Calculated properties

| Formula | Symmetry | Functional | Result |
|---|---|---|---|
| NbSeI | F-43m | optB86b-vdW | volume of the conventional unit cell 1259 Å³; number of atoms in the cell 48; volume per atom 26.22 Å³ |
| MgZn4Se2Te3 | R3m | MACE-MPA-0 (machine-learned potential) | volume of the conventional unit cell (hexagonal axes, 30 atoms) 848.5 Å³ |
| monoclinic ordered Pb2ZnS1.5Se1.5 | C2/m | DFT (r2SCAN) | volume of the conventional unit cell 635.8 Å³; number of atoms in the cell 24; volume per atom 26.49 Å³ |
| monoclinic InGa3Al2Te6 | Cm | r2SCAN+D3(BJ) | volume of the conventional unit cell (24 atoms) 760.5 Å³; volume per atom 31.69 Å³ |
| RbGaBr4 | Pnma | r2SCAN+rVV10 | volume of the conventional unit cell 837.1 Å³; number of formula units Z 4 |
| tetragonal BeCuAgSnTe4 | I-4 | HISS+SOC | volume of the conventional unit cell (Z = 2) 454.5 Å³ |
| rhombohedral TaAl2B6 | R-3m | DFT (PBEsol) | volume of the conventional unit cell (hexagonal axes, Z = 3) 234.9 Å³; volume per atom 8.700 Å³ |
| Sr3VMnO8 | R3m | PET-OMat-S (machine-learned potential) | volume of the conventional unit cell (hexagonal axes) 564.5 Å³; number of atoms in the cell 39 |